LuIn(BO3)2 in R-3 | DFT (r2SCAN) | average atomic basin volume of lutetium from Bader analysis: 11.8 Å3 | average atomic basin volume of indium from Bader analysis: 11.4 Å3 | average atomic basin volume of boron from Bader analysis: 1.5 Å3 | average atomic basin volume of oxygen from Bader analysis: 13.8 Å3
ScAsO3 in R3m | DFT (PBEsol) | orientationally averaged refractive index in the long-wavelength limit: 2.021 | extraordinary minus ordinary refractive index: -0.137
Cr₂MnO₈ in #147 | r2SCAN+U+rVV10 | exfoliation energy normalised by in-plane area: 18.5 meV/Å² | E_exfoliation: 36 meV per atom | ionisation energy I of the free-standing layer: 9.16 eV | depth of the monolayer conduction band minimum below the vacuum level: 7.27 eV
F₄O₂TaW in #87 | r2SCAN+U | crystallographic density Dx: 6.21 g/cc | decomposition energy ΔEd (compound minus competing phases): 166 meV per atom
H in #194 | r2SCAN+rVV10 | calculated minimum direct band gap: 9.42 eV; vs expt.: H2 (solid, P63/mmc): optical gap 11.1 eV (solid hydrogen, absorption edge, approximate)
Al₂GeZr in #139 | MS2 (remark: doubtful: it includes the strain energy of another functional's geometry) | ΔHf: -0.52 eV atom⁻¹
Ac₂ClH₂P in #164 | r2SCAN shifted to the HSE06 gap | calculated absorption edge offset above Eg: 0.39 eV | direct absorption onset at α = 10 μm⁻¹: 3.07 eV | direct absorption coefficient at 589 nm: 0.00 per μm | ideal solar cell efficiency for a 0.5 μm thick absorber with direct absorption only: 11.0 %
full-Heusler Fe₂GaV, -0.75% biaxial strain in the (001) plane | DFT (PBEsol) | cell volume per atom: 11.1 Å3/atom
CoFeSb₄(110) surface in #10, 11.2 Å film | DFT (PBEsol) | DOS within ~0.2 eV of EF: 0.684 states/eV per atom | spin polarisation near the Fermi level: -9.54 % | largest local spin magnetic moment μ_spin: 0.841 Bohr magnetons
BiSi₂Zr₅ in #140 | DFT (r2SCAN) | DOS at EF with SOC: 0.77 per eV per atom
C₁₀H₁₀Br₂Cu₂N₂ in #2 | r2SCAN+rVV10 | elastic modulus c44: 13.7 GPa | elastic modulus c55: 4.4 GPa | elastic modulus c66: 7.0 GPa | elastic modulus c14: -1.2 GPa | elastic modulus c15: 1.1 GPa | elastic modulus c16: 1.2 GPa
BaPr2CuO5 in P4/mbm | DFT (r2SCAN) | one-dimensional r.m.s. amplitude of vibration of barium atoms at 0 K: 0.039 Å | one-dimensional r.m.s. amplitude of vibration of praseodymium atoms at 0 K: 0.031 Å | one-dimensional r.m.s. amplitude of vibration of copper atoms at 0 K: 0.038 Å | one-dimensional r.m.s. amplitude of vibration of oxygen atoms at 0 K: 0.061 Å
AgAuY₂ in #225 | DFT (r2SCAN) | ε1 at 633 nm: -3.6 | optical dielectric constant (imaginary part, 633 nm): 5.7
Ga₃Mg₅ in #65 | DFT (r2SCAN) | bandwidth of hyperbolic dispersion: 0.00 eV | interband ε2 averaged over 800–2500 nm: 65
O₆TaTlW in #46 | DFT (r2SCAN) | ΔHf: -2.46 eV atom⁻¹
BrPtSr₂ in #11 | r2SCAN+rVV10 | Pt 5d orbital occupancy per atom: 9.5 | occupied Pt 5d band center relative to the Fermi level: -3.02 eV | Br 4p orbital occupancy per atom: 5.7 | occupied Br 4p band center relative to the Fermi level: -6.01 eV
Cu₂HgSnTe₄ in #121, vanadium-for-Cu substitution, 1 in 8 | hybrid DFT (HSE06) (remark: doubtful: it includes the strain energy of another functional's geometry) | substitutional energy: 0.21 eV
C₈H₁₁ClN₄S in #2 | r2SCAN+rVV10 | dNN(C–H): 1.08 Å | dNN(C–N): 1.31 Å | dNN(C–Cl): 1.75 Å | dNN(C–S): 1.75 Å
LaSr₄Zn₅ in #123 | DFT (r2SCAN) | magnetic polarization J: 0.011 T | Fermi-level spin polarization: 2 %
zinc-blende CdS in F-43m, N on S's site, in the growth that favours it most | r2SCAN with HSE06 band edges | defect formation energy with EF halfway between the VBM and CBM: 3.17 eV
C₁₈H₁₆Cl₄N₂O₂ in #2 | r2SCAN+rVV10 | dNN(H–O): 1.02 Å | dNN(C–H): 1.08 Å | dNN(C–N): 1.31 Å | dNN(C–O): 1.32 Å | distance between nearest carbon atoms: 1.38 Å | dNN(C–Cl): 1.72 Å
C18H14I2N2O2 in P-1 | r2SCAN+rVV10 | E_hull: 285 meV per atom | cohesive energy: 5.05 eV atom⁻¹ | crystallographic density Dx: 2.12 g/cc | formation enthalpy with spin-orbit coupling: -0.057 eV atom⁻¹
CuZrTiO5 in P212121, at 300 K | DFT (r2SCAN) | frequency at which the normalised accumulated lattice thermal conductivity for 100 nm crystallites reaches 50%: 77 cm⁻¹ | frequency at which the normalised accumulated lattice thermal conductivity for 100 nm crystallites reaches 90%: 323 cm⁻¹
Li₂O₄Rb₂Si in #2, F-for-O substitution (F(O)), site 2i at 0.23 0.21 0.9, in the growth that favours it most | r2SCAN with HSE06 band edges | formation energy at the VBM for charge state +1: -2.66 eV | formation energy at the VBM for charge state -1: 6.73 eV